When skutterudite SrOs4Sb12 is calculated with r²SCAN, the average atomic basin volume of strontium from Bader analysis is 19.6 Å^3, the average atomic basin volume of osmium from Bader analysis is 22.1 Å^3 and the average atomic basin volume of antimony from Bader analysis is 25.4 Å^3.

When ZrSnSe3 [C2/m] is calculated with r²SCAN+rVV10, the ΔHf is -1.05 eV/atom.

We ran r²SCAN+rVV10 on Ca3MgI2Br6 [C2/m] and found that its energy above the convex hull is 44 meV/atom, its atomization energy per atom is 3.68 eV/atom, its mass density is 3.70 g/cm3 and its formation enthalpy with spin-orbit coupling is -1.987 eV/atom.

When Mo3Ni2 [C2/m] (in the Fe3Ni2 lattice) is calculated with PET-OMat-S (machine-learned potential), the softest optical mode frequency at q = 0 (negative if unstable) is 131.2 cm-1.

We ran r²SCAN on K2NdP5O15 [Cc] and found that its largest component of the Pockels tensor is 0.72 pm/V, its max. electro-optic FOM (n³r) is 2.91 pm/V and its maximum electro-optic figure of merit n³r/ε (ε along the field) is 0.40 pm/V.

We ran PBEsol+D4 on NS [P21/c] (at 3 GPa) (remark: without LO-TO splitting) and found that its maximum zone-center phonon frequency (no LO-TO splitting) is 945 cm-1.

When Sc4SiS3 [I4/mmm] is calculated with the RPA on formation and cohesion (on r²SCAN's orbitals), the E_coh (RPA) is 5.30 eV/atom and the formation energy in the random phase approximation is -1.75 eV/atom.

When Zr2MoPd [P4/mmm] is calculated with HISS, the density of states within about 0.2 eV of the Fermi energy is 0.495 states/eV per atom and the average Fermi velocity is 4.762 10⁵ m/s.